Computed values

compound	space group	case	method	remark	result	observed
monoclinic Sr2Cu(PO4)2	C2/m, no. 12	-	DFT (r2SCAN)	-	phonon contribution to the entropy (T = 50 K) 20 J/(mol K); phonon contribution to the entropy (T = 100 K) 70 J/(mol K); phonon contribution to the entropy (T = 200 K) 170 J/(mol K); phonon contribution to the entropy (T = 298 K) 251 J/(mol K); phonon contribution to the entropy (T = 600 K) 432 J/(mol K); phonon contribution to the entropy (T = 1000 K) 584 J/(mol K)	-
beta-MoB2	R-3m	at 10 GPa	PBEsol+DMFT	-	electronic specific-heat coefficient γ 2.331 mJ/(mol K²)	MoB2 (phase not stated) at ambient pressure: Sommerfeld coefficient 3.39 mJ/(mol K²)
orthorhombic LaMoGa	Pmmn, no. 59	-	PET-OMat, harmonic, on a structure that the potential relaxed and DFT didn't	-	ω_upper/ω_lower of the lowest phonon gap (MLIP, 1 if none) 1; zero-point energy from a machine-learned potential 23.3 meV per atom; MLIP vibrational entropy S_vib at 298 K 122.7 J/(mol K)	-
amorphous Co61B34Fe5	-	-	DFT (r2SCAN)	a learned potential made the glass	phonon entropy S_ph (T = 300 K) 2.60 k_B per atom; zero-point vibrational energy (ZPVE) 58.0 meV per atom	-
cubic Ta2Co6B	Fm-3m, no. 225	-	PBEsol, quasi-harmonic to first order, at constant pressure, with the electrons' part, if any	-	molar heat capacity C_p at room temperature using the PBEsol functional 200.7 J/(mol K)	-
orthorhombic ZrNiZn4	Pmma, no. 51	-	PBEsol+DMFT at 600 K with a fixed double counting	-	share of the density of states projected onto magnetic ions at the poorer gap edge in dynamical mean-field theory (0 if there is no gap or a wide band sets it) 0.00 %; electronic heat capacity coefficient by DMFT 7.14 mJ/(mol K²)	-
Zr2Ag3Al2	Cmmm	-	DFT (r2SCAN)	-	ΔE_hull 103 meV per atom; crystal binding energy relative to isolated atoms 4.10 eV per atom; electronic density of states at the Fermi level N(E_F) 0.43 per eV per atom; Sommerfeld constant without mass enhancement 7.07 mJ/(mol K²); ρ_calc 7.21 g/cm3	-
Rh2In3	P-3m1	-	PBEsol+DMFT	-	electronic specific-heat coefficient γ 8.260 mJ/(mol K²)	-
tetragonal Pd2B	I4/mcm, no. 140	-	PBEsol+DMFT	-	electronic specific-heat coefficient γ 2.676 mJ/(mol K²)	-
Mn2Pd8In	C2/m	-	DFT (r2SCAN)	-	ΔE_hull 16 meV per atom; crystal binding energy relative to isolated atoms 4.21 eV per atom; electronic density of states at the Fermi level N(E_F) 0.30 per eV per atom; Sommerfeld constant without mass enhancement 7.9 mJ/(mol K²); ρ_calc 10.63 g/cm3	-
monoclinic BaZnInBi2	C2/m, no. 12	-	r2SCAN+rVV10	-	ΔE_hull 120 meV per atom; crystal binding energy relative to isolated atoms 2.73 eV per atom; electronic density of states at the Fermi level N(E_F) 0.26 per eV per atom; Sommerfeld constant without mass enhancement 3.00 mJ/(mol K²); ρ_calc 7.39 g/cm3; formation energy with SOC -0.396 eV per atom	-
SrY5S6	C2/m	-	DFT (r2SCAN)	-	ΔE_hull 27 meV per atom; crystal binding energy relative to isolated atoms 5.61 eV per atom; electronic density of states at the Fermi level N(E_F) 0.40 per eV per atom; Sommerfeld constant without mass enhancement 11.3 mJ/(mol K²); ρ_calc 4.58 g/cm3	-
tetragonal Rh4LiGaGe2	P4/mmm, no. 123	-	PBEsol+DMFT	-	electronic specific-heat coefficient γ 7.936 mJ/(mol K²)	-
cubic ScHfCo4	F-43m, no. 216	-	DFT (r2SCAN)	-	ΔE_hull 18 meV per atom; crystal binding energy relative to isolated atoms 5.15 eV per atom; electronic density of states at the Fermi level N(E_F) 0.92 per eV per atom; Sommerfeld constant without mass enhancement 13.08 mJ/(mol K²); ρ_calc 9.36 g/cm3; formation energy with SOC -0.272 eV per atom	-
trigonal Zr3MoIn2C2	P3m1, no. 156	-	PBEsol+DMFT	-	electronic specific-heat coefficient γ 8.008 mJ/(mol K²)	-
tetragonal YFeGeH	P4/nmm, no. 129	double counting: fixed, bands: pbesol, kelvin: 600	PBEsol+DMFT at 600 K with a fixed double counting	-	share of the density of states projected onto magnetic ions at the poorer gap edge in dynamical mean-field theory (0 if there is no gap or a wide band sets it) 0.00 %; electronic heat capacity coefficient by DMFT 26.8 mJ/(mol K²)	-
orthorhombic Ta5Al3	Cmmm, no. 65	-	DFT (r2SCAN)	-	ΔE_hull 72 meV per atom; crystal binding energy relative to isolated atoms 6.56 eV per atom; electronic density of states at the Fermi level N(E_F) 0.55 per eV per atom; Sommerfeld constant without mass enhancement 10.32 mJ/(mol K²); ρ_calc 12.02 g/cm3; formation energy with SOC -0.241 eV per atom	-
tetragonal Ti4Fe3Ir	P4/mmm, no. 123	-	DFT (r2SCAN)	-	ΔE_hull 18 meV per atom; crystal binding energy relative to isolated atoms 5.41 eV per atom; electronic density of states at the Fermi level N(E_F) 0.46 per eV per atom; Sommerfeld constant without mass enhancement 8.64 mJ/(mol K²); ρ_calc 8.38 g/cm3; formation energy with SOC -0.430 eV per atom	-
orthorhombic UFeSi	Pnma, no. 62	-	DFT (r2SCAN)	-	ΔE_hull 0.0 meV per atom; crystal binding energy relative to isolated atoms 5.29 eV per atom; electronic density of states at the Fermi level N(E_F) 0.74 per eV per atom; Sommerfeld constant without mass enhancement 5.25 mJ/(mol K²); ρ_calc 10.77 g/cm3; formation energy with SOC -0.385 eV per atom	-
tetragonal Nb2S	P4/nmm, no. 129	+1% strain applied along the [110] axis	PBEsol+DMFT	-	electronic specific-heat coefficient γ 5.955 mJ/(mol K²)	-
amorphous Sb19Te47S34	-	-	r2SCAN+rVV10	a learned potential made the glass	phonon entropy S_ph (T = 300 K) 5.33 k_B per atom; zero-point vibrational energy (ZPVE) 24.5 meV per atom	-
orthorhombic Cs2LiVO4	Cmc21, no. 36	-	DFT (r2SCAN)	-	constant-volume heat capacity at 50 K 56.8 J/(mol K); constant-volume heat capacity at 100 K 92.8 J/(mol K); constant-volume heat capacity at 200 K 134.4 J/(mol K); constant-volume heat capacity at 298 K 157.6 J/(mol K); constant-volume heat capacity at 600 K 184.8 J/(mol K); constant-volume heat capacity at 1000 K 193.6 J/(mol K)	-
rhombohedral Cd5SeS4	R3m, no. 160	-	r2SCAN+rVV10	-	constant-volume heat capacity at 50 K 92 J/(mol K); constant-volume heat capacity at 100 K 158 J/(mol K); constant-volume heat capacity at 200 K 216 J/(mol K); constant-volume heat capacity at 298 K 233 J/(mol K); constant-volume heat capacity at 600 K 245 J/(mol K); constant-volume heat capacity at 1000 K 248 J/(mol K)	-
rhombohedral YTi2	R-3m, no. 166	at the lattice parameters of YSc2	PBEsol+DMFT	-	electronic specific-heat coefficient γ 17.004 mJ/(mol K²)	-
rhombohedral Ce3Nd4PmN8	R-3m, no. 166	-	DFT (r2SCAN)	-	ΔE_hull 1 meV per atom; electronic density of states at the Fermi level N(E_F) 0.49 per eV per atom; Sommerfeld constant without mass enhancement 18.4 mJ/(mol K²); ρ_calc 7.80 g/cm3; μ_tot (excl. Nd 4f and Pm 4f moments) 0.00 μB per formula unit	-
tetragonal WCoNi2	I4/mmm, no. 139	-	PBEsol+DMFT	-	electronic specific-heat coefficient γ 7.412 mJ/(mol K²)	-
tetragonal Ba3Hf2O7	I4/mmm, no. 139	-	DFT (r2SCAN)	-	constant-volume heat capacity at 50 K 67 J/(mol K); constant-volume heat capacity at 100 K 143 J/(mol K); constant-volume heat capacity at 200 K 220 J/(mol K); constant-volume heat capacity at 298 K 253 J/(mol K); constant-volume heat capacity at 600 K 286 J/(mol K); constant-volume heat capacity at 1000 K 294 J/(mol K)	-
CuNiP	F-43m	-	PBEsol+DMFT	-	electronic specific-heat coefficient γ 4.866 mJ/(mol K²)	-
tetragonal Mg2Rh2Si	P4/mbm, no. 127	-	DFT (r2SCAN)	-	ΔE_hull 12 meV per atom; crystal binding energy relative to isolated atoms 4.48 eV per atom; electronic density of states at the Fermi level N(E_F) 0.43 per eV per atom; Sommerfeld constant without mass enhancement 5.15 mJ/(mol K²); ρ_calc 5.89 g/cm3	-
Ba2As2O5	P21/c	-	DFT (r2SCAN)	-	constant-volume heat capacity at 50 K 56.7 J/(mol K); constant-volume heat capacity at 100 K 110.7 J/(mol K); constant-volume heat capacity at 200 K 162.0 J/(mol K); constant-volume heat capacity at 298 K 187.2 J/(mol K); constant-volume heat capacity at 600 K 212.4 J/(mol K); constant-volume heat capacity at 1000 K 219.6 J/(mol K)	-
tetragonal MgAu6Zn	P4/mmm, no. 123	-	DFT (r2SCAN)	-	ΔE_hull 20 meV per atom; crystal binding energy relative to isolated atoms 3.22 eV per atom; electronic density of states at the Fermi level N(E_F) 0.30 per eV per atom; Sommerfeld constant without mass enhancement 5.60 mJ/(mol K²); ρ_calc 15.55 g/cm3; formation energy with SOC -0.268 eV per atom	-
monoclinic RbBa(CO3)2	C2/c, no. 15	-	DFT (r2SCAN)	-	ΔE_hull 73 meV per atom; crystal binding energy relative to isolated atoms 5.45 eV per atom; electronic density of states at the Fermi level N(E_F) 0.53 per eV per atom; Sommerfeld constant without mass enhancement 12.5 mJ/(mol K²); ρ_calc 3.28 g/cm3	-